Calculated properties

We ran r2SCAN meta-GGA on BiCu2AlS4 in I-42m and found that its energy above hull is 71 meV/atom, its cohesive energy is 3.78 eV/atom, its density is 4.85 g/cm³ and its formation energy with spin-orbit coupling is -0.563 eV/atom.